DFT results

Within r²SCAN, BaAlSnH (P3m1) is found to have a unit cell volume of 97.98 Å³, a number of formula units Z of 1 and a volume per atom of 24.49 Å³.
lithium calcium uranium chloride (Li2CaUCl8) (P-1, triclinic) was studied in r2SCAN+U, where its volume of the conventional unit cell equals 333.4 Å³ and its number of atoms in the cell equals 12.